[DFT-r2SCAN] La3Co2In4 (P-6): energy above hull = 144 meV/atom, cohesive energy = 3.81 eV/atom, states at Fermi level = 0.30 per eV per atom, unenhanced Sommerfeld coefficient = 6.39 mJ/(mol K²), density = 7.41 g/cm³
[DFT-r2SCAN] Nb6W5Al (Immm): energy above hull = 58 meV/atom, cohesive energy = 6.91 eV/atom, states at Fermi level = 0.57 per eV per atom, unenhanced Sommerfeld coefficient = 16.0 mJ/(mol K²), density = 12.35 g/cm³, formation energy with spin-orbit coupling = -0.063 eV/atom
[DFT-r2SCAN] Y2Pd5Cu5 (Pmmm): energy above hull = 38 meV/atom, cohesive energy = 4.52 eV/atom, states at Fermi level = 0.27 per eV per atom, unenhanced Sommerfeld coefficient = 7.6 mJ/(mol K²), density = 8.86 g/cm³
[r2SCAN+rVV10] RbNa2CeBr8 (P2/m): energy above hull = 76 meV/atom, cohesive energy = 3.22 eV/atom, states at Fermi level = 0.05 per eV per atom, unenhanced Sommerfeld coefficient = 1.4 mJ/(mol K²), density = 3.65 g/cm³
[DFT-r2SCAN] Ta2FeRh (P4/mmm): energy above hull = 105 meV/atom, cohesive energy = 6.72 eV/atom, states at Fermi level = 1.01 per eV per atom, unenhanced Sommerfeld coefficient = 9.52 mJ/(mol K²), density = 14.3 g/cm³, formation energy with spin-orbit coupling = -0.223 eV/atom
[DFT-r2SCAN] Ru5Zn2B4 (Pbam): energy above hull = 43 meV/atom, cohesive energy = 5.64 eV/atom, states at Fermi level = 0.37 per eV per atom, unenhanced Sommerfeld coefficient = 9.7 mJ/(mol K²), density = 9.37 g/cm³
[DFT-r2SCAN] La13Zn2 (P-1): energy above hull = 19 meV/atom, cohesive energy = 3.68 eV/atom, states at Fermi level = 1.17 per eV per atom, unenhanced Sommerfeld coefficient = 41.5 mJ/(mol K²), density = 6.15 g/cm³
[DFT-r2SCAN] Sc2Mg2CuAu2Zn (P-4m2): energy above hull = 17 meV/atom, cohesive energy = 3.50 eV/atom, states at Fermi level = 0.52 per eV per atom, unenhanced Sommerfeld coefficient = 9.92 mJ/(mol K²), density = 7.82 g/cm³, formation energy with spin-orbit coupling = -0.552 eV/atom
[DFT-r2SCAN] La2Au3Zn4In (P-4m2): energy above hull = 15 meV/atom, cohesive energy = 3.23 eV/atom, states at Fermi level = 0.64 per eV per atom, unenhanced Sommerfeld coefficient = 15.0 mJ/(mol K²), density = 9.80 g/cm³, formation energy with spin-orbit coupling = -0.609 eV/atom
[DFT-r2SCAN] PdZr2S4 (Fd-3m): energy above hull = 49 meV/atom, cohesive energy = 5.40 eV/atom, states at Fermi level = 0.13 per eV per atom, unenhanced Sommerfeld coefficient = 2.17 mJ/(mol K²), density = 4.73 g/cm³
[r2SCAN+rVV10] Y5Te5Se2 (C2/m): energy above hull = 33 meV/atom, cohesive energy = 5.10 eV/atom, states at Fermi level = 0.16 per eV per atom, unenhanced Sommerfeld coefficient = 4.6 mJ/(mol K²), density = 5.74 g/cm³, formation energy with spin-orbit coupling = -1.791 eV/atom
[r2SCAN+U+rVV10] FeAuCl5 (P-1): energy above hull = 84 meV/atom, states at Fermi level = 0.04 per eV per atom, unenhanced Sommerfeld coefficient = 0.70 mJ/(mol K²), density = 3.90 g/cm³, formation energy with spin-orbit coupling = -0.666 eV/atom
[DFT-r2SCAN] LaCeVN4 (Cmcm): energy above hull = 35 meV/atom, cohesive energy = 5.99 eV/atom, states at Fermi level = 0.08 per eV per atom, unenhanced Sommerfeld coefficient = 1.33 mJ/(mol K²), density = 6.89 g/cm³
[DFT-r2SCAN] Zr2FeCu (Fm-3m): energy above hull = 89 meV/atom, cohesive energy = 5.06 eV/atom, states at Fermi level = 0.74 per eV per atom, unenhanced Sommerfeld coefficient = 6.96 mJ/(mol K²), density = 7.39 g/cm³
[DFT-r2SCAN] CrFe3Rh4 (P4/mmm): energy above hull = 33 meV/atom, cohesive energy = 5.09 eV/atom, states at Fermi level = 0.58 per eV per atom, unenhanced Sommerfeld coefficient = 10.88 mJ/(mol K²), density = 9.66 g/cm³
[DFT-r2SCAN] Sc6PtAl3 (P21/m): energy above hull = 65 meV/atom, cohesive energy = 4.62 eV/atom, states at Fermi level = 0.78 per eV per atom, unenhanced Sommerfeld coefficient = 18.3 mJ/(mol K²), density = 4.53 g/cm³, formation energy with spin-orbit coupling = -0.550 eV/atom